Task: estimate the DFT (r2SCAN) result for TiRhPdAl [I4̄m2].
Answer: mean interband ε2 from 800 to 2500 nm 30